Calculated properties

When La3Ni5Zn4 [Cm] is calculated with r²SCAN, the shear modulus is 31 GPa and the Young's modulus is 85 GPa.
When OsSbAs [Pmn21, orthorhombic] is calculated with r²SCAN, the shear modulus is 112 GPa and the Young's modulus is 272 GPa.
When TaBe2C2 [P-3m1, trigonal] is calculated with r²SCAN, the shear modulus is 240.5 GPa and the Young's modulus is 553 GPa.
We ran r²SCAN on PbZn2O4 [Fd-3m] and found that its shear modulus is 40 GPa and its Young's modulus is 111 GPa.
When BaHfN2 [P4/nmm, tetragonal] is calculated with r²SCAN+rVV10, the shear modulus is 45.4 GPa and the Young's modulus is 120 GPa.
We ran GGA-PBE on skutterudite RhP3 and found that its shear modulus is 97 GPa and its Young's modulus is 240 GPa.
When NaHSe [P21/m, monoclinic] is calculated with r²SCAN, the shear modulus is 9.3 GPa and the Young's modulus is 24 GPa.
We ran GGA-PBE on Tm3Pd4Zn4 [Immm] and found that its shear modulus is 20 GPa and its Young's modulus is 56 GPa.
When HgZrO3 [R-3c, rhombohedral] is calculated with r²SCAN, the shear modulus is 69.5 GPa and the Young's modulus is 185 GPa.
We ran r²SCAN+rVV10 on NaBiF6 [R-3, rhombohedral] and found that its shear modulus is 11 GPa and its Young's modulus is 28 GPa.
We ran r²SCAN on BiCdO2Cl [P21/m, monoclinic] and found that its shear modulus is 14 GPa and its Young's modulus is 38 GPa.
When WRuB2 [Imm2] is calculated with r²SCAN, the shear modulus is 175 GPa and the Young's modulus is 444 GPa.
We ran r²SCAN on TiMo2N2 [P-3m1, trigonal] (no spin) and found that its shear modulus is 140 GPa and its Young's modulus is 365 GPa.
We ran r²SCAN on tusionite (MnSn(BO3)2) and found that its shear modulus is 72 GPa and its Young's modulus is 188 GPa.
When T2-V5SiB2 is calculated with r²SCAN, the shear modulus is 186 GPa and the Young's modulus is 442 GPa.
When TlBiSe2 [R-3m, rhombohedral] is calculated with r²SCAN+rVV10, the shear modulus is 23 GPa and the Young's modulus is 58 GPa.
We ran GGA-PBE on Cr5Ir2Si [Pmm2] and found that its shear modulus is 123 GPa and its Young's modulus is 319 GPa.
When CsZn2(BO3)F2 [R32] is calculated with r²SCAN+rVV10, the shear modulus is 16 GPa and the Young's modulus is 41 GPa.
When Hf2PON [P3m1, trigonal] is calculated with r²SCAN, the shear modulus is 104 GPa and the Young's modulus is 264 GPa.
When ScNbS2 [P63/mmc] is calculated with r²SCAN, the shear modulus is 85 GPa and the Young's modulus is 212 GPa.
We ran r²SCAN on Ni5Be3 [P4/mmm, tetragonal] and found that its shear modulus is 87 GPa and its Young's modulus is 229 GPa.
We ran r²SCAN on Ti2NiBeP2 [Pmn21, orthorhombic] and found that its shear modulus is 102 GPa and its Young's modulus is 257 GPa.
We ran r²SCAN+rVV10 on CaBe2N2 [I4/mcm, tetragonal] and found that its shear modulus is 73 GPa and its Young's modulus is 183 GPa.
We ran GGA-PBE on BeAlCrO4 [C2/m, monoclinic] and found that its shear modulus is 126.2 GPa and its Young's modulus is 312 GPa.